Simulation summary

formula	space group	case	theory	remark	result	expt.
CaZn₂As₂O₈	P1̄	-	r2SCAN	-	electron mass (at 30° from a) 0.40 m_e; electron mass (at 19° from c) 0.44 m_e; electron mass (at 19° from the normal to the ac plane) 0.46 m_e	-
Ba10V6O25	P-6	-	HSE06	-	calculated band gap 3.85 eV	-
Pb2BiNbO6	C2/m	-	r2SCAN	doubtful	mean electron mass 0.47 m_e	-
GaY₄SbTe₂	P2/m	-	r2SCAN+rVV10	-	shear modulus 35.7 GPa; Young's modulus 89.8 GPa; Poisson ratio 0.26; density 5.83 g/cm³; hydrostatic bulk modulus 61.9 GPa; universal anisotropy index 1.4	-
AgTlCs₂Br₄	Cmcm	-	r2SCAN+rVV10	-	mean Bader basin volume (Cs) 39.2 Å³; mean Bader basin volume (Tl) 32.1 Å³; mean Bader basin volume (Ag) 21.4 Å³; mean Bader basin volume (Br) 39.9 Å³	-
AlZr4Se8	F-43m	(100) surface	r2SCAN	-	surface energy 0.28 J/m2	-
BiGa₂As	I4̄2d	-	r2SCAN+rVV10	-	colour CIELAB (L*) 72; colour CIELAB (a*) 1; colour CIELAB (b*) 3; colour CIELAB (C*) 4	-
MnCoNiLi₃O₆	C2	-	r2SCAN+U shifted to the HSE06 gap	-	refractive index at 589 nm (perpendicular to the ab plane) 2.17; refractive index at 589 nm (along b) 2.38; refractive index at 589 nm (along a) 2.39	-
Ni(001) deposited on TiO₂(101) (rutile structure)	-	-	r2SCAN+rVV10	-	spacing 1.55 Å	-
Au₆PdSc	C2/m	-	r2SCAN	-	elastic constant (C44) 27.4 GPa; elastic constant (C55) 29.3 GPa; elastic constant (C66) 49.5 GPa; elastic constant (C15) -13.3 GPa; elastic constant (C25) 8.0 GPa; elastic constant (C35) 17.2 GPa	-
NpCe₂K₂S₆	C2/m	-	r2SCAN+rVV10	-	electron mass (along b) 10 m_e; electron mass (at 3° from a) 30 m_e	-
Sr3LaAlNb4SiO14	P21	-	SCAN	-	net moment 0.00 μB/atom	-
Cs3(NH3)4F3	I-43d	-	r2SCAN	-	energy above hull 0.0 meV/atom; cohesive energy 3.40 eV/atom; density 3.21 g/cm³	-
Ir₂PrB₂	Fddd	-	r2SCAN	-	states at the Fermi level per eV per atom of its element (Pr 5d) 0.85; states at the Fermi level per eV per atom of its element (Ir 5d) 0.30; states at the Fermi level per eV per atom of its element (B 2p) 0.17	-
magnesium orthosilicate (Mg₂SiO₄)	Fddd	-	r2SCAN + spin-orbit coupling	-	r2SCAN gap with the coupling 4.97 eV	Mg2SiO4 (forsterite, Pnma): band gap = 8.7 eV (300 K, normal-incidence specular reflectance)
Al₂Au₃Cu	Pmc2₁	-	r2SCAN	-	energy of formation -0.31 eV/atom	-